Simulation summary

* tetragonal LaRu2P2 in I4/mmm: r²SCAN unit cell volume 177.9 Å³, number of formula units Z 2
* K2SrMnV2O8 in P-3m1: GGA-PBEsol volume of the conventional unit cell (14 atoms) 194.4 Å³
* brannerite-type cadmium metavanadate in C2/m: AM05 volume of the conventional unit cell (Z = 2) 212.3 Å³
* tetragonal NiMo5Ir2 in P-4m2: GGA-PBEsol unit cell volume 116.5 Å³, number of formula units Z 1
* monoclinic TcNiSi2 in C2: r²SCAN unit cell volume 579.4 Å³, number of formula units Z 12, volume per atom 12.07 Å³
* Be5TiN4 in Pnnm: r²SCAN cell volume 286.8 Å³, number of formula units Z 4
* orthorhombic Nb3N5 in Cmcm: r²SCAN cell volume V 411.2 Å³, number of formula units Z 4, volume per atom 12.85 Å³
* monoclinic ordered Ge0.25Si0.75 in P2/m: CHGNet 0.3.0 (machine-learned potential) conventional cell volume 170.1 Å³, number of atoms in the cell 8, volume per atom 21.26 Å³
* cubic AgCuAuSn in F-43m: GGA-PBEsol volume of the unit cell 273.2 Å³, number of atoms in the cell 16
* orthorhombic Sc2TiN3 in Cmmm: MACE-MPA-0 (machine-learned potential) conventional cell volume 258.7 Å³, number of atoms in the cell 24
* Hg2CoTaO6 in R-3: r²SCAN cell volume (hexagonal axes) 335.7 Å³, number of atoms in the cell 30
* rhombohedral TbRhPd3Cd3 in R-3m: r²SCAN conventional cell volume (hexagonal axes) 422.4 Å³, number of atoms in the cell 24
* monoclinic Na4AuIBrCl in P2/m: r²SCAN unit-cell volume 216.7 Å³, number of atoms in the cell 8
* cubic Rh2NbAl in Fm-3m: GGA-PBE volume of the unit cell (Z = 4) 242.7 Å³
* SrRhHgGa2 in P4/mmm: LDA cell volume (5 atoms) 113.2 Å³, volume per atom 22.65 Å³
* BaSnN2 in I-42d: r²SCAN conventional cell volume 296.6 Å³, number of atoms in the cell 16, volume per atom 18.54 Å³
* tetragonal Ti8Ta4CoNi3 in I4/mmm: GGA-PBEsol unit cell volume 479.2 Å³, number of formula units Z 2, volume per atom 14.98 Å³
* hexagonal TiPdGe in P-62m: r²SCAN unit cell volume 139.9 Å³, number of atoms in the cell 9
* cubic PdAgZnIn in F-43m: HSE volume of the conventional unit cell (16 atoms) 269.9 Å³
* orthorhombic ScTaCo2Bi2 in Pmn21: r²SCAN+rVV10 conventional cell volume (Z = 2) 224.7 Å³
* Si5C2Ge2Sn in R3m: vdW-DF3-opt1 volume of the unit cell (hexagonal axes, 30 atoms) 524.0 Å³
* cubic Ba3GeO in Pm-3m: r²SCAN unit cell volume (Z = 1) 155.2 Å³, volume per atom 31.05 Å³
* triclinic Y2Se2S in P-1: r²SCAN unit cell volume (10 atoms) 279.0 Å³, volume per atom 27.90 Å³
* orthorhombic BaLuCuSe3 in Cmcm: r²SCAN+rVV10 conventional cell volume 593.0 Å³, number of atoms in the cell 24, volume per atom 24.71 Å³